| formula | symmetry | case | method | remark | result |
|---|---|---|---|---|---|
| C₁₀H₇F₂N₃O | #2 | - | r2SCAN+rVV10 | - | C 2p orbital occupancy per atom 2.6; mean energy of the filled carbon 2p states measured from the valence band edge -4.89 eV; H 1s orbital occupancy per atom 0.7; mean energy of the filled hydrogen 1s states measured from the valence band edge -5.70 eV; O 2p orbital occupancy per atom 4.6; mean energy of the filled oxygen 2p states measured from the valence band edge -3.01 eV |
| GaZnBa₄N₄ | #65 | - | optB86b-vdW | - | magnetic moment 0.00 Bohr magnetons per atom |
| Pd₉V₂Y | #123 | Ag_Pd center (site 2 of 4), 1 in 18 | DFT (PBEsol) | - | near-Fermi-level density of states (DOS, window half-width ≈ 0.4 eV) 0.743 states/eV per atom; spin polarization near the Fermi level 72.64 %; cell spin magnetic moment 4.464 μB; maximum site-projected spin moment 1.204 μB |
| KLi2AsSe4 | I-42m | Mo on As's site | r2SCAN+rVV10 with HSE06 band edges | further charges may be stable | ZPL (h⁺ capture at q = 0) 1.03 eV; dFC (hole capture, initial charge state 0) 0.27 eV; mean phonon energy ħω for hole capture at q = 0 34 meV; lower bound on the Huang–Rhys factor S for hole capture in charge state 0 7.8; classical hole capture barrier (q = 0) 0.54 eV; emission maximum assuming radiative hole capture by a center of charge 0 0.76 eV |
| Ag2Sc2ZrS6 | P-31m | holes | r2SCAN + spin-orbit coupling | The undoped crystal's own electrons and holes change the coefficient by 10 μV/K or more up to 10¹⁸ per cm³ at 900 K, and the second set's often at heavier doping and lower temperature too. Those values hang on the gap, and on giving electrons and holes the same relaxation time. r2SCAN usually makes a gap too narrow. HSE06 gives these bands a gap of 1.69 eV | S at carrier concentration 1e+18 cm⁻³ and T = 600 K 694 μV/K; S at carrier concentration 1e+19 cm⁻³ and T = 600 K 496 μV/K; S at carrier concentration 1e+20 cm⁻³ and T = 600 K 298 μV/K; S at carrier concentration 1e+21 cm⁻³ and T = 600 K 108 μV/K |
| CdHg₂Te₂S | #44 | - | r2SCAN+rVV10 | - | enthalpy of formation -0.30 eV per atom |
| VNpSr₂O₆ | #14 | - | hybrid DFT (HSE06) | - | calculated lowest direct bandgap 2.00 eV |
| PuAlSrO₆ | #163 | - | DFT (r2SCAN) | - | shortest Al–O bond length 1.92 Å; shortest Pu–O bond length 2.00 Å; shortest Sr–O bond length 2.52 Å |